Computed values

Task: estimate the GGA-PBEsol result for MnFeCo3Ni3 [P-4m2, #115] (remark: another spin order may be lower).
Answer: net magnetic moment 11.68 μB/formula unit

Task: estimate the r²SCAN result for LuHfTaO6 [Cm, #8].
Answer: net moment 0.00 μB/formula unit

Task: estimate the r²SCAN+D4 result for Cu2ZrCl6 [P-1, #2].
Answer: total magnetic moment 0.00 μB/formula unit

Task: estimate the r²SCAN result for ZnNi3O4 [R-3m].
Answer: net magnetic moment 0.00 μB per formula unit

Task: estimate the r²SCAN result for EuIr2 [P63/mmc].
Answer: total magnetic moment 6.52 μB per formula unit

Task: estimate the r²SCAN result for AgAsO2 [P21, #4].
Answer: total spin moment 0.00 μB/formula unit

Q: What does r²SCAN+rVV10 give for PI3 [R3]?
A: The magnetic moment is 0.00 μB/formula unit.

Q: What does rVV10 give for URh2Ge2 [I4/mmm, #139]?
A: The total magnetization per formula unit is 0.00 μB.

Q: What does r²SCAN give for Cr2GaGe [Pmm2, #25]?
A: The net moment is 0.1 μB/formula unit.

Task: estimate the r²SCAN result for V4As2N [Pbam, #55].
Answer: magnetic moment 0.62 μB/formula unit

Q: What does r²SCAN+D4 give for CuGaCl4 [P-42c, #112]?
A: The total spin moment is 0.00 μB per formula unit.

Q: What does r²SCAN give for AuInCr4S8 [F-43m, #216]?
A: The total magnetization per formula unit is 12.00 μB.

Task: estimate the r²SCAN result for LaAuSb2 [P4/nmm].
Answer: magnetic moment per formula unit 0.00 μB

Q: What does GGA-PBE give for KCd4As3 [R-3m, #166]?
A: The net moment per formula unit is 0.00 μB.

Task: estimate the HSE06+D3 result for LaWN3 [R3c, #161].
Answer: total spin moment 0.00 μB/formula unit

Task: estimate the r²SCAN+U+rVV10 result for K2CuMnCl5 [Cmc21, #36].
Answer: magnetic moment 0.00 μB per formula unit

Q: What does optB86b-vdW give for GeAs2Te4 [R-3m]?
A: The total magnetic moment per formula unit is 0.00 μB.

Q: What does r²SCAN give for In3GaTeSe3 [R3m]?
A: The magnetic moment is 0.00 μB per formula unit.

Task: estimate the r²SCAN result for Ba2Sc2NiO6 [I4mm, #107] (remark: another spin order may be lower).
Answer: magnetic moment per formula unit 1.95 μB

Q: What does optB88-vdW+SOC give for Co4Ni [I4/m, #87]?
A: The net moment is 6.96 μB/formula unit.

Q: What does r²SCAN give for MgIrGa [I212121, #24]?
A: The magnetic moment is 0.00 μB per formula unit.

Q: What does r²SCAN give for CoCu8 [Immm] (remark: another spin order may be lower)?
A: The magnetic moment is 1.79 μB per formula unit.

Q: What does GGA-PBE give for Mg5MnSe2Te4 [Cm, #8] (remark: another spin order may be lower)?
A: The magnetic moment is 5.00 μB/formula unit.

Task: estimate the r²SCAN result for Tm3Ir2Si3 [Cmcm, #63] (remark: 4f moments left out).
Answer: magnetic moment 0.00 μB per formula unit